r2SCAN+D3(BJ) predicts that H2P2ZrO6 [P-3m1] has a volume of the conventional unit cell of 136.9 Å³, a number of formula units Z of 1 and a volume per atom of 12.45 Å³.
r2SCAN gives LiScTl [P-6m2] a volume of the conventional unit cell of 185.7 Å³ and a number of atoms in the cell of 9.
LDA gives CaMnS2 [R3m] (remark: not the ground state) a volume of the conventional unit cell (hexagonal axes) of 292.3 Å³ and a number of formula units Z of 3.
PBE+D3(BJ) gives 1T-HfSe2 a volume of the conventional unit cell of 72.61 Å³ and a number of atoms in the cell of 3.
BEEF-vdW gives SnZnTe2 [P3m1] a volume of the conventional unit cell (Z = 2) of 297.7 Å³.
r2SCAN+rVV10 gives Si3Te2S [No. 164] a volume of the conventional unit cell of 129.4 Å³, a number of atoms in the cell of 6 and a volume per atom of 21.57 Å³.
r2SCAN predicts that PdGe2 [Pnnm] has a volume of the conventional unit cell of 105.5 Å³, a number of atoms in the cell of 6 and a volume per atom of 17.59 Å³.
r2SCAN predicts that SnWO4 [No. 9] has a volume of the conventional unit cell of 388.6 Å³ and a number of atoms in the cell of 24.
optB86b-vdW gives MgCd3Te4 [No. 156] a volume of the conventional unit cell of 279.1 Å³ and a number of formula units Z of 1.
r2SCAN gives MgHg4S5 [P3m1] a volume of the conventional unit cell of 509.2 Å³ and a number of formula units Z of 2.
r2SCAN predicts that CuCo4Ni3 [No. 12] has a volume of the conventional unit cell of 172.0 Å³, a number of atoms in the cell of 16 and a volume per atom of 10.75 Å³.
r2SCAN+rVV10 gives L12 PdCu3 [Pm-3m] a volume of the conventional unit cell of 48.88 Å³ and a number of formula units Z of 1.
r2SCAN predicts that LiMg7B16 [No. 191] has a volume of the conventional unit cell of 227.5 Å³ and a number of atoms in the cell of 24.
r2SCAN+U gives CuFeHf2O6 [No. 14] a volume of the conventional unit cell (Z = 4) of 504.8 Å³ and a volume per atom of 12.62 Å³.
PET-OMat-S (machine-learned potential) gives ZnHg3TeSe3 [No. 8] a volume of the conventional unit cell of 484.8 Å³ and a number of formula units Z of 2.
PBEsol predicts that LaAsS [No. 62] has a volume of the conventional unit cell (Z = 4) of 275.9 Å³.
AM05 predicts that YMnIr2Al [No. 119] (remark: not the ground state) has a volume of the conventional unit cell of 173.5 Å³ and a number of atoms in the cell of 10.
r2SCAN+rVV10 gives KLiPu2Te4 [No. 63] a volume of the conventional unit cell of 1071 Å³ and a number of formula units Z of 4.
r2SCAN+rVV10 predicts that Ta2Ru3In [No. 123] has a volume of the conventional unit cell of 94.90 Å³, a number of formula units Z of 1 and a volume per atom of 15.82 Å³.
MACE-MPA-0 (machine-learned potential) predicts that MnRh2SeO8 [No. 10] (remark: doubtful) has a volume of the conventional unit cell of 132.3 Å³ and a number of formula units Z of 1.
PBE predicts that Ce2Zn17 [No. 166] has a volume of the conventional unit cell (hexagonal axes, Z = 3) of 942.0 Å³.
CHGNet 0.3.0 (machine-learned potential) gives LiAg3Cl4 [No. 215] a volume of the conventional unit cell of 208.7 Å³ and a number of formula units Z of 1.
MACE-MPA-0 (machine-learned potential) gives tetragonal perovskite BaTiO3 a volume of the conventional unit cell of 67.18 Å³ and a number of formula units Z of 1.
r2SCAN gives Mo5Si2N8 [P-6m2] a volume of the conventional unit cell (15 atoms) of 158.2 Å³ and a volume per atom of 10.55 Å³.
PET-OMat-S (machine-learned potential) predicts that K2Y2Se3S [No. 8] has a volume of the conventional unit cell (16 atoms) of 465.7 Å³ and a volume per atom of 29.11 Å³.
r2SCAN+rVV10 predicts that KZr3AsS4 [No. 51] has a volume of the conventional unit cell of 888.8 Å³, a number of formula units Z of 4 and a volume per atom of 24.69 Å³.
r2SCAN+D4 gives C7H5NS5 [P-1] a volume of the conventional unit cell (36 atoms) of 497.2 Å³.
r2SCAN+rVV10 gives Ag2CdGaSe4 [No. 31] a volume of the conventional unit cell of 409.6 Å³ and a number of atoms in the cell of 16.
vdW-DF2 predicts that LaOI [P4/nmm] has a volume of the conventional unit cell (6 atoms) of 175.8 Å³.
PBEsol predicts that ScGaN2 [No. 164] has a volume of the conventional unit cell of 123.4 Å³ and a number of formula units Z of 3.
HSE06 gives SrZnPF [No. 129] a volume of the conventional unit cell of 147.1 Å³ and a number of atoms in the cell of 8.
r2SCAN+rVV10 predicts that As [No. 156] has a volume of the conventional unit cell of 427.5 Å³ and a number of atoms in the cell of 17.